Calculated properties

RbKSnSe2S (space group P-1) was studied in r2SCAN+rVV10, where its theoretical least direct gap with spin-orbit coupling equals 2.16 eV.
Within r2SCAN+rVV10, monoclinic Tl2TiI4Cl2 (space group C2/m) is found to have a theoretical least direct gap with spin-orbit coupling of 1.09 eV.